DFT results

[r2SCAN+U] EuMnTeO6 (space group P312): ΔE_hull = 0.0 meV atom⁻¹, electronic density of states at the Fermi level N(EF) = 0.35 per eV per atom, band-structure Sommerfeld coefficient γ_band = 7.29 mJ/(mol K²), calculated density = 6.10 g/cm³, energy of formation including the spin-orbit interaction = -2.101 eV/atom
[r2SCAN] MnCo2Ga4 (space group P4/mmm): ΔE_hull = 31 meV atom⁻¹, cohesion energy = 3.62 eV/atom, electronic density of states at the Fermi level N(EF) = 0.34 per eV per atom, band-structure Sommerfeld coefficient γ_band = 5.60 mJ/(mol K²), calculated density = 7.85 g/cm³
[r2SCAN] Pt3AuSb8 (space group R-3): ΔE_hull = 9 meV atom⁻¹, cohesion energy = 3.81 eV/atom, electronic density of states at the Fermi level N(EF) = 0.30 per eV per atom, band-structure Sommerfeld coefficient γ_band = 8.5 mJ/(mol K²), calculated density = 10.32 g/cm³, energy of formation including the spin-orbit interaction = -0.396 eV/atom
[r2SCAN] Y5AlS4 (space group I4/m): ΔE_hull = 34 meV atom⁻¹, cohesion energy = 5.48 eV/atom, electronic density of states at the Fermi level N(EF) = 0.30 per eV per atom, band-structure Sommerfeld coefficient γ_band = 7.0 mJ/(mol K²), calculated density = 4.44 g/cm³